Within r2SCAN, CaBa₂Si₆ (space group R3̄) is found to have a unit-cell volume (hexagonal axes, 27 atoms) of 657.5 Å³.

CdLiN (space group R3m) was studied in r2SCAN, where its unit-cell volume (hexagonal axes, 18 atoms) equals 260.6 Å³.

SnSi₃O₈ (space group R3m) was studied in rigid-ion Morse (force field), where its unit-cell volume (hexagonal axes) equals 706.8 Å³ and its number of formula units Z equals 3.

AlVTa₂N₂ (space group P4/nmm) was studied in PET-MAD-S 1.6 (machine-learned potential), where its unit-cell volume (Z = 2) equals 141.5 Å³ and its volume per atom equals 11.79 Å³.